Q: What does r2SCAN+U give for PdTiO2 (Pmm2, no. 25) (remark: the magnetic order is undecided)?
A: The largest local moment is 0.19 μB, the magnetisation μ0M is 0.03 T, the magnitude of the spin polarisation P at the Fermi energy is 22 % and the ferromagnetic stabilization energy relative to the lowest competing magnetic order is 1 meV per magnetic atom.

Task: estimate the PBEsol result for Ba3Cu2P4 (C2/m, no. 12).
Answer: volume 22 A^3/atom